First-principles data

r²SCAN predicts that Cu2AuZn [P4/mmm, #123] has a worst-axis ρ0λ of 8.33 ×10⁻¹⁶ Ω m². r2SCAN+U gives SrLaMnO4 [I4mm, #107] a worst-axis ρ0λ of 509 ×10⁻¹⁶ Ω m² and a spin polarization of the current of 100 %. r²SCAN gives Zr2Rh4Pt2B [I4/mmm, #139] a worst-axis ρ0λ of 19.1 ×10⁻¹⁶ Ω m². r²SCAN predicts that MnNi12Si3 [P4/mmm, #123] has a worst-axis ρ0λ of 23.2 ×10⁻¹⁶ Ω m² and a spin polarization of the current of 45 %. r²SCAN gives CeCoGe3 [I4mm, #107] a worst-axis ρ0λ of 33.2 ×10⁻¹⁶ Ω m². r²SCAN predicts that Y2AlSi [Pmc21] has a worst-axis ρ0λ of 179 ×10⁻¹⁶ Ω m². r²SCAN predicts that NiRuGe [Cm, #8] has a worst-axis ρ0λ of 20.3 ×10⁻¹⁶ Ω m². r²SCAN predicts that Zr3NiPd3As4 [Pm] has a worst-axis ρ0λ of 205 ×10⁻¹⁶ Ω m². r²SCAN predicts that Hf2MoZn2 [Cmmm, #65] has a worst-axis ρ0λ of 30.8 ×10⁻¹⁶ Ω m². r²SCAN gives HfNbRh6 [P4/mmm, #123] a worst-axis ρ0λ of 11.0 ×10⁻¹⁶ Ω m². r²SCAN gives Nb2Ru2Zn [Cmcm, #63] a worst-axis ρ0λ of 27.9 ×10⁻¹⁶ Ω m². r²SCAN gives MgRh3Ga2 [P4/mmm] a worst-axis ρ0λ of 23.6 ×10⁻¹⁶ Ω m². r²SCAN gives Pd3Pt3Al2 [Pmmm, #47] a worst-axis ρ0λ of 10.2 ×10⁻¹⁶ Ω m². r²SCAN predicts that TaMo9 [P2_1/m, #11] has a worst-axis ρ0λ of 8.32 ×10⁻¹⁶ Ω m². r²SCAN predicts that YMg3Pd4 [P4/mmm, #123] has a worst-axis ρ0λ of 42.7 ×10⁻¹⁶ Ω m². r²SCAN predicts that Ca3Ni6Cu2Al [R-3m, #166] has a worst-axis ρ0λ of 20.4 ×10⁻¹⁶ Ω m².